Simulation summary

r²SCAN gives CuTaO3F (P-1) (at 600 K) a median phonon group velocity (heat-carrying modes, minimum-κ direction) of 1.3 km/s and a κ-weighted median phonon lifetime for transport along the least conductive direction of 3.9 ps.
r²SCAN gives MnGaSe₃ (Pnma) (at a temperature of 600 K) a median phonon group velocity (heat-carrying modes, minimum-κ direction) of 1.7 km/s and a κ-weighted median phonon lifetime for transport along the least conductive direction of 37 ps.
r²SCAN predicts that AgAsS (Pnma) (at a temperature of 300 K) has a median phonon group velocity (heat-carrying modes, minimum-κ direction) of 1.0 km/s and a κ-weighted median phonon lifetime for transport along the least conductive direction of 10 ps.
r²SCAN predicts that SrGaAsO (P6₃mc) (at a temperature of 300 K) has a median phonon group velocity (heat-carrying modes, minimum-κ direction) of 1.7 km/s and a κ-weighted median phonon lifetime for transport along the least conductive direction of 17 ps.
r²SCAN predicts that Bi₂MgS₄ (C2/m) (at a temperature of 300 K) has a median group speed of heat-carrying modes in the direction of best heat conduction of 1.5 km/s and a median lifetime of the phonons responsible for heat conduction along the easiest heat-flow direction of 7.2 ps.
r²SCAN gives B19 WIr (Pmma) (at a temperature of 600 K) a median group speed of heat-carrying modes in the direction of best heat conduction of 1.5 km/s and a median lifetime of the phonons responsible for heat conduction along the easiest heat-flow direction of 15 ps.
r²SCAN+U gives BaMnTeO₆ (P312) (at a temperature of 300 K) a median group speed of heat-carrying modes in the direction of best heat conduction of 2.0 km/s and a median lifetime of the phonons responsible for heat conduction along the easiest heat-flow direction of 11 ps.
r²SCAN predicts that ZnSeO4·H2O (C2/c) (at 300 K) has a median group velocity of heat-carrying phonons of 2.3 km/s.
r²SCAN+rVV10 gives ilmenite-type TlSbO₃ (at a temperature of 300 K) a median phonon group velocity (heat-carrying modes, minimum-κ direction) of 0.74 km/s and a κ-weighted median phonon lifetime for transport along the least conductive direction of 10 ps.